[rev-vdW-DF2] orthorhombic trinickel boride in Pnma, orthorhombic: unit cell volume = 149.1 Å³, number of atoms in the cell = 16, volume per atom = 9.320 Å³
[r2SCAN] orthorhombic Mn₃Ru in Immm, orthorhombic: unit cell volume = 110.0 Å³, number of formula units Z = 2
[r2SCAN] trigonal In₂Al₆P₅As₃ in P3m1, trigonal: unit cell volume = 361.6 Å³, number of formula units Z = 1
[r2SCAN+rVV10] RbAg(OH)4 in C2/m: unit cell volume = 228.8 Å³, number of formula units Z = 2
[r2SCAN+rVV10] monoclinic AlSbSe in Pm, monoclinic: unit cell volume = 176.5 Å³, number of atoms in the cell = 6
[r2SCAN] Ba3Sr12Ca in P4/mmm: unit cell volume (16 atoms) = 933.1 Å³
[r2SCAN] Y2RuSi2 in C2/m: unit cell volume (20 atoms) = 395.4 Å³
[r2SCAN] orthorhombic Li₂MgGeSe₄ in Pmn2₁, orthorhombic: unit cell volume = 388.3 Å³, number of atoms in the cell = 16
[r2SCAN] K4Na2TeO6 in P21/c: unit cell volume (Z = 2) = 399.1 Å³
[rev-vdW-DF2] trigonal lithium calcium aluminium fluoride in P3̄1c, trigonal: unit cell volume = 211.5 Å³, number of formula units Z = 2, volume per atom = 11.75 Å³
[PET-MAD-S 1.6 (machine-learned potential)] Ta2GaC in R3m: unit cell volume (hexagonal axes, 12 atoms) = 169.1 Å³
[LDA] rhombohedral ordered Mg₀.₂₅Cd₀.₅Zn₀.₂₅Te in R3m, rhombohedral: unit cell volume (hexagonal axes, 24 atoms) = 764.1 Å³